Crystal & Space group & Theory & Calculated band gap [eV] \\
\hline
cubic Nb$_{6}$MoPt & Pm$\bar{3}$ & HSE & 0.0 \\
tetragonal Y$_{2}$TiAlC & P4/mmm & HSE & 0.0 \\